When AuNb2S6 (space group C2/m) is calculated with r2SCAN+rVV10, the stiffness coefficient c11 is 42.6 GPa, the stiffness coefficient c12 is 10.1 GPa, the stiffness coefficient c13 is 20.2 GPa, the stiffness coefficient c22 is 201 GPa, the stiffness coefficient c23 is 32.9 GPa and the stiffness coefficient c33 is 168 GPa.
We ran r2SCAN meta-GGA on Ti6Ga2C (space group P4/mmm, No. 123) and found that its stiffness coefficient c11 is 242 GPa, its stiffness coefficient c12 is 87.2 GPa, its stiffness coefficient c13 is 93.5 GPa, its stiffness coefficient c33 is 200 GPa, its stiffness coefficient c44 is 94.8 GPa and its stiffness coefficient c66 is 86.0 GPa.